MgTaCoRu intermetallic (F-43m) by DFT-r2SCAN → plasma frequency 2.27 eV, vF,rms 4.03 ×10⁵ m/s, product of resistivity and mean free path 40.8 ×10⁻¹⁶ Ω m²
Ba2Mg15Zn2 (R-3m) by DFT-r2SCAN → plasma frequency 3.21 eV, vF,rms 4.46 ×10⁵ m/s, product of resistivity and mean free path 23.1 ×10⁻¹⁶ Ω m², smallest principal plasma frequency 2.97 eV, largest principal value of ωp 3.65 eV, electrical resistivity times electron mean free path (ρ·λ) for transport along the best axis 18.1 ×10⁻¹⁶ Ω m²
ZrFePt2 intermetallic (I4/mmm) by DFT-r2SCAN → plasma frequency 4.95 eV, vF,rms 5.71 ×10⁵ m/s, product of resistivity and mean free path 12.4 ×10⁻¹⁶ Ω m², smallest principal plasma frequency 4.55 eV, largest principal value of ωp 5.67 eV, electrical resistivity times electron mean free path (ρ·λ) for transport along the best axis 10.4 ×10⁻¹⁶ Ω m²
Cu3Au6Zn2 intermetallic (P-1) by DFT-r2SCAN → plasma frequency 7.76 eV, vF,rms 11.5 ×10⁵ m/s, product of resistivity and mean free path 9.60 ×10⁻¹⁶ Ω m², smallest principal plasma frequency 7.44 eV, largest principal value of ωp 8.29 eV, electrical resistivity times electron mean free path (ρ·λ) for transport along the best axis 8.42 ×10⁻¹⁶ Ω m²
Sr4AlSn8 intermetallic (Pmm2) by DFT-r2SCAN → plasma frequency 3.90 eV, vF,rms 6.06 ×10⁵ m/s, product of resistivity and mean free path 21.5 ×10⁻¹⁶ Ω m², smallest principal plasma frequency 1.27 eV, largest principal value of ωp 4.76 eV, electrical resistivity times electron mean free path (ρ·λ) for transport along the best axis 14.7 ×10⁻¹⁶ Ω m²
Ca3InGa (Cmcm) by DFT-r2SCAN → plasma frequency 4.41 eV, vF,rms 7.32 ×10⁵ m/s, product of resistivity and mean free path 20.0 ×10⁻¹⁶ Ω m², smallest principal plasma frequency 3.79 eV, largest principal value of ωp 4.70 eV, electrical resistivity times electron mean free path (ρ·λ) for transport along the best axis 18.4 ×10⁻¹⁶ Ω m²
scandium iridium indium germanide Sc3IrIn3Ge2 (P-62m) by DFT-r2SCAN → plasma frequency 2.75 eV, vF,rms 4.60 ×10⁵ m/s, product of resistivity and mean free path 30.7 ×10⁻¹⁶ Ω m², smallest principal plasma frequency 2.68 eV, largest principal value of ωp 2.89 eV, electrical resistivity times electron mean free path (ρ·λ) for transport along the best axis 23.8 ×10⁻¹⁶ Ω m²
BaAg3Sn intermetallic (I4mm) by DFT-r2SCAN → plasma frequency 3.35 eV, vF,rms 5.55 ×10⁵ m/s, product of resistivity and mean free path 27.2 ×10⁻¹⁶ Ω m², smallest principal plasma frequency 3.23 eV, largest principal value of ωp 3.56 eV, electrical resistivity times electron mean free path (ρ·λ) for transport along the best axis 24.5 ×10⁻¹⁶ Ω m²
hafnium zirconium boride HfZrB3 (Cmcm) by DFT-r2SCAN → plasma frequency 4.10 eV, vF,rms 5.83 ×10⁵ m/s, product of resistivity and mean free path 17.5 ×10⁻¹⁶ Ω m², smallest principal plasma frequency 3.62 eV, largest principal value of ωp 4.82 eV, electrical resistivity times electron mean free path (ρ·λ) for transport along the best axis 12.2 ×10⁻¹⁶ Ω m²
tantalum iron boride TaFe2B2 (I4/mmm) by DFT-r2SCAN → plasma frequency 5.08 eV, vF,rms 4.81 ×10⁵ m/s, product of resistivity and mean free path 10.2 ×10⁻¹⁶ Ω m², smallest principal plasma frequency 4.55 eV, largest principal value of ωp 6.01 eV, electrical resistivity times electron mean free path (ρ·λ) for transport along the best axis 7.91 ×10⁻¹⁶ Ω m²
Ti3CuGa2 intermetallic (Cmmm) by DFT-r2SCAN → plasma frequency 3.86 eV, vF,rms 4.37 ×10⁵ m/s, product of resistivity and mean free path 15.2 ×10⁻¹⁶ Ω m², smallest principal plasma frequency 2.61 eV, largest principal value of ωp 4.55 eV, electrical resistivity times electron mean free path (ρ·λ) for transport along the best axis 11.2 ×10⁻¹⁶ Ω m²
calcium nickel rhodium silicide CaNiRhSi2 (I-4m2) by DFT-r2SCAN → plasma frequency 4.42 eV, vF,rms 4.69 ×10⁵ m/s, product of resistivity and mean free path 12.6 ×10⁻¹⁶ Ω m², smallest principal plasma frequency 4.36 eV, largest principal value of ωp 4.54 eV, electrical resistivity times electron mean free path (ρ·λ) for transport along the best axis 11.8 ×10⁻¹⁶ Ω m²
Ta2Nb2Pd intermetallic (Fmmm) by DFT-r2SCAN → plasma frequency 5.47 eV, vF,rms 4.24 ×10⁵ m/s, product of resistivity and mean free path 7.87 ×10⁻¹⁶ Ω m², smallest principal plasma frequency 4.26 eV, largest principal value of ωp 6.72 eV, electrical resistivity times electron mean free path (ρ·λ) for transport along the best axis 5.27 ×10⁻¹⁶ Ω m²
Y2Ni4RuGe3 (P-4m2) by DFT-r2SCAN → plasma frequency 3.74 eV, vF,rms 3.91 ×10⁵ m/s, product of resistivity and mean free path 14.4 ×10⁻¹⁶ Ω m², smallest principal plasma frequency 2.48 eV, largest principal value of ωp 4.23 eV, electrical resistivity times electron mean free path (ρ·λ) for transport along the best axis 11.3 ×10⁻¹⁶ Ω m²
Y3ScIr4 intermetallic (P4/mmm) by DFT-r2SCAN → plasma frequency 5.34 eV, vF,rms 8.88 ×10⁵ m/s, product of resistivity and mean free path 15.9 ×10⁻¹⁶ Ω m², smallest principal plasma frequency 4.79 eV, largest principal value of ωp 6.30 eV, electrical resistivity times electron mean free path (ρ·λ) for transport along the best axis 10.7 ×10⁻¹⁶ Ω m²
SrPt2ZnGa (I-4m2) by DFT-r2SCAN → plasma frequency 5.52 eV, vF,rms 7.57 ×10⁵ m/s, product of resistivity and mean free path 13.1 ×10⁻¹⁶ Ω m², smallest principal plasma frequency 5.11 eV, largest principal value of ωp 5.71 eV, electrical resistivity times electron mean free path (ρ·λ) for transport along the best axis 12.1 ×10⁻¹⁶ Ω m²